First-principles data

[DFT (PBEsol)] monoclinic SnSi3O8 [#12]: unit cell volume (24 atoms) = 212.3 Å³, volume per atom = 8.846 Å³
[mBEEF] trigonal CaZn2S2Te [#156]: unit cell volume = 162.0 Å³, number of formula units Z = 1
[BEEF-vdW] trigonal Y3AuAg2 [#164]: unit cell volume (Z = 1) = 145.3 Å³, volume per atom = 24.22 Å³
[r²SCAN+rVV10] cubic Cs3LaF6 [#206]: unit cell volume = 2144 Å³, number of atoms in the cell = 80